First-principles data

Q: What does PBEsol+SOC give for MgZrAuAg in F-43m?
A: The volume of the conventional unit cell is 292.5 Å³ and the number of formula units Z is 4.

Q: What does r2SCAN+U give for AcCoO3 in Pm-3m?
A: The unit cell volume is 60.40 Å³ and the number of formula units Z is 1.